V₄O₃F₉ (P1, triclinic) was studied in r2SCAN+U shifted to the HSE06 gap, where its n(0) equals 1.92, its ε_inf equals 3.69, its refractive index at 589 nm equals 2.08, its optical birefringence (λ → ∞) equals 0.199, its optical anisotropy Δn (589 nm) equals 0.228 and its lowest photon energy with direct absorption coefficient α_dir ≥ 1 μm⁻¹ equals 2.52 eV.

BiCuP₂Se₆ (R3̄, rhombohedral) was studied in r2SCAN shifted to the HSE06 gap+SOC, where its n(0) equals 3.13, its ε_inf equals 9.78, its refractive index at 589 nm equals 4.23, its optical birefringence (λ → ∞) equals 0.522, its optical anisotropy Δn (589 nm) equals 1.010 and its lowest photon energy with direct absorption coefficient α_dir ≥ 1 μm⁻¹ equals 1.92 eV.

ZnIn₂Po₄ (I4̄, tetragonal) was studied in r2SCAN+rVV10 shifted to the HSE06 gap, where its n(0) equals 3.49, its ε_inf equals 12.2, its refractive index at 589 nm equals 4.74, its optical birefringence (λ → ∞) equals 0.134, its optical anisotropy Δn (589 nm) equals 0.192 and its lowest photon energy with direct absorption coefficient α_dir ≥ 1 μm⁻¹ equals 0.71 eV.

RbAg2NbBr8 (P-1) was studied in r2SCAN+rVV10 shifted to the HSE06 gap, where its n(0) equals 2.53, its ε_inf equals 6.42, its refractive index at 589 nm equals 2.42, its optical birefringence (λ → ∞) equals 0.530, its optical anisotropy Δn (589 nm) equals 0.774 and its lowest photon energy with direct absorption coefficient α_dir ≥ 1 μm⁻¹ equals 0.75 eV.

LiTcF₅ (C2/c, monoclinic) was studied in r2SCAN shifted to the HSE06 gap, where its n(0) equals 1.56, its ε_inf equals 2.43, its refractive index at 589 nm equals 1.58, its optical birefringence (λ → ∞) equals 0.021, its optical anisotropy Δn (589 nm) equals 0.014 and its Abbe coefficient equals 37.

Within r2SCAN+rVV10 shifted to the HSE06 gap, Y(SH)₂I (P2₁/m, monoclinic) is found to have a n(0) of 2.19, an ε_inf of 4.78, a refractive index at 589 nm of 2.27, an optical birefringence (λ → ∞) of 0.129, an optical anisotropy Δn (589 nm) of 0.148 and an Abbe coefficient of 19.

Within r2SCAN shifted to the HSE06 gap+SOC, Pb₂ZnO₂I₂ (C2/m, monoclinic) is found to have a n(0) of 2.53, an ε_inf of 6.38, a refractive index at 589 nm of 2.73, an optical birefringence (λ → ∞) of 0.285, an optical anisotropy Δn (589 nm) of 0.401 and an Abbe coefficient of 8.7.

Cs₂KRhH₆ (Fm3̄m, cubic) was studied in r2SCAN shifted to the HSE06 gap, where its n(0) equals 1.85, its ε_inf equals 3.42, its refractive index at 589 nm equals 1.90, its Abbe coefficient equals 25, its lowest photon energy with direct absorption coefficient α_dir ≥ 1 μm⁻¹ equals 4.66 eV and its calculated absorption edge offset above Eg equals 0.55 eV.

Within r2SCAN+rVV10 shifted to the HSE06 gap, Cs2ZnBr4 (P21/m) is found to have a n(0) of 1.74, an ε_inf of 3.02, a refractive index at 589 nm of 1.77, an optical birefringence (λ → ∞) of 0.007, an optical anisotropy Δn (589 nm) of 0.007 and an Abbe coefficient of 35.

Within r2SCAN+rVV10 shifted to the HSE06 gap, Bi₂CdF₁₂ (P1̄, triclinic) is found to have a n(0) of 1.61, an ε_inf of 2.61, a refractive index at 589 nm of 1.64, an optical birefringence (λ → ∞) of 0.019, an optical anisotropy Δn (589 nm) of 0.020 and an Abbe coefficient of 32.

Within r2SCAN+rVV10 shifted to the HSE06 gap, C19H15N3O2 (P-1) is found to have a n(0) of 1.90, an ε_inf of 3.60, a refractive index at 589 nm of 2.03, an optical birefringence (λ → ∞) of 0.470, an optical anisotropy Δn (589 nm) of 0.601 and a lowest photon energy with direct absorption coefficient α_dir ≥ 1 μm⁻¹ of 2.69 eV.

SiP₂S₆ (R3, rhombohedral) was studied in r2SCAN+rVV10 shifted to the HSE06 gap, where its n(0) equals 2.61, its ε_inf equals 6.80, its refractive index at 589 nm equals 2.78, its optical birefringence (λ → ∞) equals 0.445, its optical anisotropy Δn (589 nm) equals 0.552 and its Abbe coefficient equals 11.

Within r2SCAN shifted to the HSE06 gap+SOC, ZnInGaTe₄ (I4̄, tetragonal) is found to have a n(0) of 2.98, an ε_inf of 8.89, a refractive index at 589 nm of 3.59, an optical birefringence (λ → ∞) of 0.063, an optical anisotropy Δn (589 nm) of 0.130 and a lowest photon energy with direct absorption coefficient α_dir ≥ 1 μm⁻¹ of 1.70 eV.

FrK₃S₂ (Pmc2₁, orthorhombic) was studied in r2SCAN+rVV10 shifted to the HSE06 gap, where its n(0) equals 1.90, its ε_inf equals 3.60, its refractive index at 589 nm equals 1.98, its optical birefringence (λ → ∞) equals 0.015, its optical anisotropy Δn (589 nm) equals 0.021 and its Abbe coefficient equals 15.

Within r2SCAN shifted to the HSE06 gap, Ba₃CaRu₂O₉ (P3̄m1, trigonal) is found to have a n(0) of 2.40, an ε_inf of 5.76, a refractive index at 589 nm of 2.62, an optical birefringence (λ → ∞) of 0.003, an optical anisotropy Δn (589 nm) of 0.022 and a lowest photon energy with direct absorption coefficient α_dir ≥ 1 μm⁻¹ of 2.91 eV.

Within r2SCAN shifted to the HSE06 gap, Li2ReF6 (P42/mnm) is found to have a n(0) of 1.55, an ε_inf of 2.39, a refractive index at 589 nm of 1.56, an optical birefringence (λ → ∞) of 0.034, an optical anisotropy Δn (589 nm) of 0.036 and an Abbe coefficient of 69.